DFT results

We ran r²SCAN+rVV10 on KScP2Se7 (space group C2, monoclinic) and found that its average partial charge on potassium by Bader partitioning is 0.86 e, its average partial charge on scandium by Bader partitioning is 1.79 e, its average partial charge on phosphorus by Bader partitioning is 0.51 e and its average partial charge on selenium by Bader partitioning is -0.52 e.

We ran r²SCAN+U on Ba2CuFe2F14 (space group P-1) and found that its average partial charge on barium by Bader partitioning is 1.78 e, its average partial charge on copper by Bader partitioning is 1.65 e, its average partial charge on iron by Bader partitioning is 2.17 e and its average partial charge on fluorine by Bader partitioning is -0.68 e.

We ran r²SCAN on YScGa (space group Pnma) and found that its average partial charge on yttrium by Bader partitioning is 1.43 e, its average partial charge on scandium by Bader partitioning is 1.20 e and its average partial charge on gallium by Bader partitioning is -2.63 e.

When D019 Fe3Sn (space group P6_3/mmc, hexagonal) is calculated with r²SCAN, the average partial charge on iron by Bader partitioning is 0.06 e and the average partial charge on tin by Bader partitioning is -0.17 e.

When TlPbAs3S6 (space group Fdd2, orthorhombic) is calculated with r²SCAN, the average partial charge on thallium by Bader partitioning is 0.68 e, the average partial charge on lead by Bader partitioning is 1.11 e, the average partial charge on arsenic by Bader partitioning is 0.87 e and the average partial charge on sulfur by Bader partitioning is -0.73 e.

When La2RuRh3Si4 (space group P-4m2, tetragonal) is calculated with r²SCAN, the average partial charge on lanthanum by Bader partitioning is 1.58 e, the average partial charge on ruthenium by Bader partitioning is -0.95 e, the average partial charge on rhodium by Bader partitioning is -0.99 e and the average partial charge on silicon by Bader partitioning is 0.19 e.